{"compound": "C11H17CoNO7S2", "space_group": "C2/c", "method": "r²SCAN+rVV10", "nearest neighbours (H–O) [Å]": 0.99, "nearest neighbours (H–C) [Å]": 1.08, "nearest neighbours (C–O) [Å]": 1.25, "nearest neighbours (N–C) [Å]": 1.33, "nearest neighbours (O–S) [Å]": 1.53, "nearest neighbours (Co–O) [Å]": 1.97}